Computed values

| formula | symmetry | system | functional | result |
|---|---|---|---|---|
| Tm₃B₅O₁₂ | #53 | native O interstitial, under the most favorable growth conditions for the defect | r²SCAN with HSE06 band edges | energy of formation for net charge +2 with the electron chemical potential at the VBM 1.61 eV; energy of formation for net charge +1 with the electron chemical potential at the VBM 2.28 eV; energy of formation for net charge 0 with the electron chemical potential at the VBM 3.33 eV; energy of formation for net charge -1 with the electron chemical potential at the VBM 6.82 eV; energy of formation for net charge -2 with the electron chemical potential at the VBM 10.82 eV |
| magnesium chromate(VI) | #63 | Cr on the Mg site, host decomposition products as atomic reservoirs | r²SCAN with HSE06 band edges | energy of formation for net charge +3 with the electron chemical potential at the VBM -1.65 eV; energy of formation for net charge +2 with the electron chemical potential at the VBM -2.02 eV; energy of formation for net charge +1 with the electron chemical potential at the VBM -1.48 eV; energy of formation for net charge 0 with the electron chemical potential at the VBM 1.44 eV; energy of formation for net charge -1 with the electron chemical potential at the VBM 5.32 eV; energy of formation for net charge -2 with the electron chemical potential at the VBM 9.76 eV |